compound  symmetry  system  functional  remark  result
SiTe  Cmc21  electrons  r2SCAN + spin-orbit coupling  The undoped crystal's own electrons and holes change the coefficient by 10 μV/K or more up to 10¹⁸ per cm³ at 600 K and up to 10¹⁹ at 900 K, and the second set's often at heavier doping and lower temperature too. Those values hang on the gap, and on giving electrons and holes the same relaxation time. r2SCAN usually makes a gap too narrow. HSE06 gives these bands a gap of 0.91 eV  maximum PF/τ at 300 K 6.7 ×10¹⁰ W/(m K² s); maximum PF/τ at 600 K 20 ×10¹⁰ W/(m K² s); maximum PF/τ at 900 K 43 ×10¹⁰ W/(m K² s)
Pd5Ge2  C2/c  -  r2SCAN  -  CIELAB lightness L* 78; colour parameter a* 1; b* coordinate in CIELAB colour space 4; chroma (C*_ab) 4
BaVO(H2PO4)(PO4)·H2O  P21/c  -  HSE06  -  calculated direct band gap 3.94 eV
Tl2TiSb2Se6  C2/m  -  r2SCAN+rVV10  -  E_form -0.6 eV/atom